PaWO4 (I-4m2) / r2SCAN+U / electron band mass: 42.00 m0